First-principles data

When Cr3Fe [P4/mmm] is calculated with r2SCAN meta-GGA, the unit cell volume is 49.52 Å³ and the number of formula units Z is 1.
When BaMnFeAs2 [Cccm, no. 66] is calculated with r2SCAN meta-GGA, the conventional cell volume is 451.4 Å³ and the number of atoms in the cell is 20.
We ran r2SCAN meta-GGA on Cu7O4 [R-3m, no. 166] and found that its unit cell volume (hexagonal axes) is 441.2 Å³ and its number of atoms in the cell is 33.
When Mg3CuZn2As4 [Pm, no. 6] is calculated with r2SCAN meta-GGA, the conventional cell volume is 189.8 Å³, the number of atoms in the cell is 10 and the volume per atom is 18.98 Å³.